First-principles data

We ran PBEsol on Ga6AsP3Sb2 (P1) and found that its conduction-band effective mass is 0.05 mₑ.
We ran r2SCAN+rVV10 on Rb3Pa2UAs6 (No. 12) and found that its conduction-band effective mass is 16.00 mₑ.
We ran r2SCAN on TlSbCl6 (C2/m) (remark: doubtful) and found that its conduction-band effective mass is 1.38 mₑ.
When Tl2CaNiF6 (Fm-3m) is calculated with r2SCAN+U, the conduction-band effective mass is 0.49 mₑ.
We ran r2SCAN on K2MoO3(SeO3) (P21/c) and found that its conduction-band effective mass is 19.00 mₑ.
We ran MS-PBEl on SnHf2SiO8 (No. 12) and found that its conduction-band effective mass is 0.40 mₑ.
When ScPS4 (No. 2) (biaxially strained by -1.5% in the (001) plane) is calculated with r2SCAN+D3(BJ), the conduction-band effective mass is 1.00 mₑ.
We ran r2SCAN+rVV10 on Na2HgSnCl6 (No. 146) and found that its conduction-band effective mass is 0.94 mₑ.